| Compound | Space group | Functional | Photon energy at which the direct absorption coefficient reaches 1 μm⁻¹ [eV] | Theoretical absorption onset energy minus bandgap [eV] | Photon energy at which the direct absorption coefficient reaches 10 μm⁻¹ [eV] | Absorption coefficient at 589 nm from direct transitions [per μm] | Photovoltaic efficiency limit of a 0.5 μm film from direct optical transitions [%] |
|---|---|---|---|---|---|---|---|
| BaPd(PO4)2 | R-3 | r²SCAN shifted to the HSE06 gap | 3.33 | 0.05 | 3.37 | 0.00 | 2.1 |
| In2Zr3OF12 | R-3m, No. 166 | r²SCAN shifted to the HSE06 gap | 4.45 | 0.16 | 5.31 | 0.00 | 0.0 |
| TcSbO2F8 | P21/c, No. 14 | r²SCAN+rVV10 shifted to the HSE06 gap | 5.05 | 0.03 | 5.26 | 0.00 | 0.0 |
| Na3CrSiO4(CO3) | P21/m, No. 11 | r²SCAN+U shifted to the HSE06 gap | 4.98 | 0.02 | 6.21 | 0.00 | 0.0 |
| LiPbP3O9 | P-1, No. 2 | r²SCAN shifted to the HSE06 gap+SOC | 5.72 | 0.09 | 5.86 | 0.00 | 0.0 |
| RbKNa2Te2 | P4mm, No. 99 | r²SCAN+rVV10 shifted to the HSE06 gap | 2.88 | 0.05 | 3.85 | 0.00 | 5.8 |
| TlMnFeCl5 | P-1, No. 2 | r²SCAN+U+rVV10 shifted to the HSE06 gap | 3.73 | 0.25 | 5.28 | 0.00 | 0.5 |
| Sr3Ga3TaSi2O14 (STGS) | P321, No. 150 | r²SCAN shifted to the HSE06 gap | 5.92 | 0.10 | 6.10 | 0.00 | 0.0 |
| C26H28CoN6O8 | P-1, No. 2 | r²SCAN+rVV10 shifted to the HSE06 gap | 3.32 | 0.01 | 5.50 | 0.00 | 1.8 |
| spinel magnesium manganite | I41/amd, No. 141 | r²SCAN+U shifted to the HSE06 gap | 3.23 | 0.09 | 5.15 | 0.00 | 2.5 |
| CrPaSi2O8 | I-4m2 | r²SCAN+U shifted to the HSE06 gap | 3.09 | 0.07 | 3.12 | 0.00 | 3.4 |
| C4H12AuN | P4/nmm, No. 129 | r²SCAN+rVV10 shifted to the HSE06 gap | 3.89 | 0.07 | 4.12 | 0.00 | 0.1 |